Simulation summary

With DFT-r2SCAN, we obtain for V2Co3RhGa2 (space group No. 224) a net moment per formula unit of 4.0 μB.
Calculations on CrFeSi2 (space group No. 225) with DFT-r2SCAN (remark: another spin order may be lower) yield a net moment per formula unit of 1.79 μB.
With optB88-vdW, we obtain for Co4Ti3Ni (space group No. 229) a net moment per formula unit of 0.14 μB.
Calculations on Lu12Mo4Fe18CoAl (space group No. 164) with DFT-r2SCAN yield a net moment per formula unit of 0.00 μB.
Calculations on Sr2UCu2S5 (space group No. 12) with DFT-HSE06 yield a net moment per formula unit of 2.0 μB.
Calculations on Sr7Sn10As12 (space group No. 10) with DFT-PBEsol yield a net moment per formula unit of 0.00 μB.
Calculations on Cu2MnBr6 (space group No. 12) with r²SCAN+U+rVV10 (remark: the magnetic order is undecided) yield a net moment per formula unit of 3.00 μB.
Calculations on IrSeBr (space group No. 148) with r²SCAN+rVV10 yield a net moment per formula unit of 0.00 μB.
Calculations on Ra5Nb2O10 (space group C2) with DFT-r2SCAN yield a net moment per formula unit of 0.00 μB.
Calculations on TiMo2ReS8 (space group No. 156) with DFT (LDA) (remark: doubtful: the smearing may have much effect on the result) yield a net moment per formula unit of 0.00 μB.
With DFT-r2SCAN, we obtain for Cu2In2Se3S (space group No. 5) a net moment per formula unit of 0.00 μB.
Calculations on MnPd3 (space group No. 166) with DFT-HSE06 (remark: another spin order may be lower) yield a net moment per formula unit of 5.12 μB.
Calculations on V2Pb15S3 (space group No. 164) with DFT-PBEsol yield a net moment per formula unit of 0.00 μB.
With DFT-r2SCAN, we obtain for ThAgHg (space group No. 194) (remark: the magnetic order is undecided) a net moment per formula unit of 0.00 μB.
With r²SCAN+U, we obtain for GeV3O9 (space group No. 108) (remark: the magnetic order is undecided) a net moment per formula unit of 0.00 μB.
With r²SCAN+U, we obtain for MnHAsO3 (space group No. 4) a net moment per formula unit of 0.00 μB.
Calculations on MnSiO3 clinopyroxene with r²SCAN+rVV10 (remark: in its own antiferromagnetic order) yield a net moment per formula unit of 0.00 μB.
Calculations on CaCuNiTe3 (space group No. 6) with DFT-r2SCAN yield a net moment per formula unit of 0.00 μB.
Calculations on ScPaS4 (space group R-3m) with r²SCANh yield a net moment per formula unit of 0.00 μB.
Calculations on Ba4InI3 (space group No. 13) with r²SCAN+rVV10 yield a net moment per formula unit of 0.37 μB.
Calculations on Ti3B4 (space group Immm) with DFT-r2SCAN yield a net moment per formula unit of 0.00 μB.
With r²SCAN+U, we obtain for Sr3Fe2RuO9 (space group P-3m1) a net moment per formula unit of 6.0 μB.
Calculations on ZrTe3Cl6 (space group No. 3) with HSE06+D3 yield a net moment per formula unit of 0.00 μB.
Calculations on HgPtO2 (space group No. 12) with r²SCAN+rVV10 yield a net moment per formula unit of 0.00 μB.